Crystal  Symmetry  System  Method  Remark  Result
monoclinic CsAmPS4  P21/m, No. 11  -  r2SCAN+rVV10  -  hole eff. mass (b direction) 1.8 m_0
orthorhombic hafnium monoboride  Cmcm, No. 63  -  r2SCAN  -  occupation n_5d per Hf atom 2.9; occupied Hf 5d band centre relative to EF -2.31 eV; occupation n_2p per B atom 2.6; occupied B 2p band centre relative to EF -3.35 eV
ZnGaCrO4  Imma  -  HSE06  -  computed bandgap energy 4.38 eV
monoclinic C2H8Cl5Hg2N  P21/c, No. 14  -  r2SCAN+rVV10  -  nearest-neighbour N–H distance 1.03 Å; nearest-neighbour H–C distance 1.08 Å; nearest-neighbour H–Cl distance 2.21 Å; nearest-neighbour Hg–Cl distance 2.39 Å
tetragonal YCoGe  P4/nmm, No. 129  -  r2SCAN  -  magnetic energy difference ΔE = E_other − EFM (lowest-energy other order) -39 meV per magnetic atom
K(110) on SrMoO4(112) (scheelite structure)  -  -  r2SCAN+rVV10  this method failed its lab check  work of interfacial separation per unit area 0.59 J/m2; adhesion work (no more than twice the surface energy of the metal) 0.26 J/m2; contact angle 0 °
cubic Pt7Zn  Fm-3m, No. 225  -  r2SCAN  -  cell volume per atom 15.0 Å³ per atom
AgCuGaF6  C2/c  -  r2SCAN+U  -  Vzz at the Ga nucleus -1.90 ×10²¹ V/m²; EFG asymmetry parameter η at the Ga site 0.81; Ga NQCC (absolute value) 7.84 MHz; highest pure quadrupole resonance frequency of gallium 4.33 MHz
tetragonal hafnium silicon telluride  P4/nmm, No. 129  -  vdW-DF-cx  -  net magnetic moment μ 0.00 μB/atom
Co4NiPt  P21/m  4 + 4 superlattice  EAM (force field)  -  cell volume per atom 11.6 Å³ per atom
HfTi3Zr4N2  Fmmm  -  PBEsol  -  bulk modulus B 152 GPa
NaAl5Ti2O12  Pbam  -  HSE06  -  computed direct band gap 4.50 eV; computed band gap including spin-orbit coupling 4.50 eV